DFT results

CuCr3O8 (space group C2/m); r2SCAN+U; energy above hull 45 meV/atom; density 4.03 g/cm³
TaV$_{3}$Mo$_{4}$ (space group Pmmm, no. 47); r2SCAN meta-GGA; volume 15 Å³ per atom
Y$_{12}$Pd$_{5}$In (space group Immm, no. 71); r2SCAN meta-GGA; elastic constant (C44) 24.7 GPa; elastic constant (C55) 29.5 GPa; elastic constant (C66) 20.9 GPa
Bi$_{2}$Pd(SeO$_{3}$)$_{4}$ (space group P2$_{1}$/c, no. 14); r2SCAN meta-GGA; electron effective mass 6.10 electron masses
NH$_{3}$SO$_{3}$ (space group Pbca, no. 61); r2SCAN+rVV10; energy above hull 23 meV/atom; cohesive energy 3.89 eV/atom; density 2.22 g/cm³; vs measured: density = 2.13 g/cm³
BaTa$_{2}$Se$_{6}$ (space group P-31m, no. 162); r2SCAN+rVV10; hole mass (in the ab plane) 1.2 m_e; hole mass (along c) 0.36 m_e
Ba2Au5Ge2 (space group P4/mmm); r2SCAN meta-GGA; field gradient's asymmetry (Ge) 0.00
Zn$_{3}$FeInO$_{6}$ (space group R3m, no. 160); r2SCAN+U and HSE06 (remark: signs depend on the cell's orientation); piezoelectric strain coefficient (d15) -2.2 pC/N; piezoelectric strain coefficient (d22) 1.3 pC/N; piezoelectric strain coefficient (d31) -0.9 pC/N; piezoelectric strain coefficient (d33) 2.4 pC/N
Lu$_{2}$S$_{3}$ (space group Pnma, no. 62); r2SCAN meta-GGA; distance to the next valence band 0.21 eV
Nb$_{3}$MoV$_{8}$ (space group P-4m2, no. 115); PET-OMat-S (machine-learned potential); formation energy -0.1 eV per atom
Ba$_{3}$CuSb$_{2}$O$_{9}$ (space group C2/m, no. 12); r2SCAN+U; Neel temperature 11 K; mean field temperature 32 K; Curie Weiss temperature -62 K
AgIn(HPO4)2 (space group P21/c); r2SCAN meta-GGA; electrons per atom (filled shells, Ag 4d) 9.9; band centre from the valence band top (filled shells, Ag 4d) -1.03 eV; electrons per atom (filled shells, In 5s) 0.5; band centre from the valence band top (filled shells, In 5s) -7.36 eV; electrons per atom (filled shells, In 5p) 0.8; band centre from the valence band top (filled shells, In 5p) -5.66 eV
hexagonal GaN, complex formed by interstitial F and Sc on the Ga site; r2SCAN meta-GGA (remark: Sc_Ga–F_i(+1) can rearrange into a lower defect; Sc_Ga–F_i can rearrange into a lower defect; the host may rearrange around Sc_Ga–F_i(+1); F_i can rearrange into a lower defect); binding energy (positive if they attract) (Sc_Ga(0) + F_i(+1) → Sc_Ga–F_i(+1)) 0.46 eV
LaCuO$_{2}$ (space group P6$_{3}$/mmc, no. 194); DFT (PBEsol); lowest optical phonon at the zone centre (negative if imaginary) 29.54 cm⁻¹; mean electronic relative permittivity 4.917; long-wavelength refractive index (mean over directions) 2.217; birefringence (extraordinary less ordinary index) -0.113
AgAs$_{2}$Br (space group P3m1, no. 156); r2SCAN+rVV10; nearest neighbours (Ag–As) 2.49 Å; nearest neighbours (As–As) 2.52 Å; nearest neighbours (Ag–Br) 2.71 Å
CaMg$_{2}$Ag$_{2}$ (space group I4/mmm, no. 139); r2SCAN meta-GGA; elastic constant (C11) 49.7 GPa; elastic constant (C12) 46.7 GPa; elastic constant (C13) 40.2 GPa; elastic constant (C33) 80.5 GPa; elastic constant (C44) 18.4 GPa; elastic constant (C66) 29.0 GPa
WMoIrCo (space group Pmmm, no. 47), on the lattice of WMoIrPt; r2SCAN meta-GGA; magnetic moment 0.2 μB per atom
langasite-type Sr$_{3}$Ga$_{3}$TaSi$_{2}$O$_{14}$, electrons; r2SCAN with spin–orbit coupling; highest power factor over relaxation time (with a coefficient of at least 100 microvolt per K, 300 K) 3.8 ×10¹⁰ W/(m K² s)
Ga4S4TeSe (space group Imm2); r2SCAN meta-GGA (remark: without LO-TO splitting); highest zone-center phonon 390 cm⁻¹
ZnFeF$_{5}$ (space group P-1, no. 2); r2SCAN+U; bulk over shear modulus 2.19; longitudinal sound speed 4.89 km/s; transverse sound speed 2.60 km/s; mean sound speed 2.91 km/s; Debye temperature 373 K; minimum lattice thermal conductivity 1.0 W/(m K)
wurtzite BeSe, at 300 K; r2SCAN meta-GGA; median free path (heat carriers) 120 nm; median speed (heat carriers) 3.1 km/s; median lifetime (heat carriers) 36 ps
TaTiGe (space group I4/mmm, no. 139); r2SCAN meta-GGA; lowest optical phonon at the zone centre (negative if imaginary) 81.91 cm⁻¹
CsMnO$_{4}$ (space group Pnma, no. 62), electrons; r2SCAN with spin–orbit coupling (remark: The electrons are so heavy that they may hop rather than move in bands, which the calculation assumes); Seebeck coefficient at 600 K (doping 1e+18 per cm³) -833 μV/K; Seebeck coefficient at 600 K (doping 1e+19 per cm³) -635 μV/K; Seebeck coefficient at 600 K (doping 1e+20 per cm³) -436 μV/K; Seebeck coefficient at 600 K (doping 1e+21 per cm³) -239 μV/K
La$_{4}$AlS$_{3}$ (space group Pm-3m, no. 221); DFT (PBEsol); magnetic moment 0.0 μB per atom
NiAl(110) on V2C(111) (ζ-Fe2N structure); r2SCAN+rVV10; work of separation 3.14 J/m²; work of adhesion (at most twice the metal's surface energy) 3.14 J/m²; contact angle 55 degrees; spacing 1.34 Å
Nd$_{2}$O$_{2}$(CN$_{2}$) (space group P-3m1, no. 164), holes; r2SCAN with spin–orbit coupling; Seebeck coefficient at 900 K (doping 1e+18 per cm³) 858 μV/K; Seebeck coefficient at 900 K (doping 1e+19 per cm³) 660 μV/K; Seebeck coefficient at 900 K (doping 1e+20 per cm³) 461 μV/K; Seebeck coefficient at 900 K (doping 1e+21 per cm³) 264 μV/K
CdAu$_{2}$Al (space group P4/mmm, no. 123); DFT (PBEsol); lowest optical phonon at the zone centre (negative if imaginary) -35.88 cm⁻¹
YVRh$_{2}$Bi$_{2}$ (space group Pmn2$_{1}$, no. 31); r2SCAN meta-GGA; energy above hull 87 meV/atom; cohesive energy 4.56 eV/atom; density 9.73 g/cm³; formation energy with spin-orbit coupling -0.480 eV/atom
Mo$_{2}$Ga$_{2}$Al$_{7}$ (space group C2/m, no. 12); r2SCAN meta-GGA; field gradient Vzz (Mo) 4.33 ×10²¹ V/m²; field gradient's asymmetry (Mo) 0.60; quadrupole coupling size (Mo) 2.30 MHz; highest NQR line (Mo) 0.651 MHz; field gradient Vzz (Ga) 9.15 ×10²¹ V/m²; field gradient's asymmetry (Ga) 0.12
Fe$_{5}$CoPt$_{4}$ (space group Pmmm, no. 47); r2SCAN meta-GGA; magnetic moment 1.9 μB per atom
C$_{20}$H$_{13}$N$_{3}$OS (space group P-1, no. 2); r2SCAN+rVV10; field gradient Vzz (O) 17.3 ×10²¹ V/m²; field gradient's asymmetry (O) 0.70; quadrupole coupling size (O) 10.7 MHz; highest NQR line (O) 2.98 MHz; field gradient Vzz (S) 19.7 ×10²¹ V/m²; field gradient's asymmetry (S) 0.03
La$_{3}$Pt$_{6}$Zn$_{2}$ (space group Im-3m, no. 229); r2SCAN meta-GGA; states at Fermi level with spin-orbit coupling 0.50 per eV per atom; cohesive energy with spin-orbit coupling 5.10 eV/atom